At the r2SCAN level, Ca2Rh3Si5 (C2/c) shows a net moment of 0.0 μB per atom.
At the r2SCAN level, Hf3Zn3Al (Imm2) shows a field gradient Vzz (Al) of 2.02 ×10²¹ V/m², a field gradient's asymmetry (Al) of 0.09, a quadrupole coupling size (Al) of 7.15 MHz and a highest NQR line (Al) of 2.14 MHz.